Simulation summary

TiFeRuSi (F-43m, cubic) was studied in r²SCAN, where its average volume per atom equals 12.3 Å^3/atom.
C₁₀H₁₈FN₇STe (P-1, triclinic) was studied in r2SCAN+rVV10, where its energy above the convex hull equals 324 meV per atom, its cohesive energy Ec equals 4.21 eV atom⁻¹, its mass density equals 1.81 g/cm^3 and its ΔEf with SOC equals -0.020 eV atom⁻¹.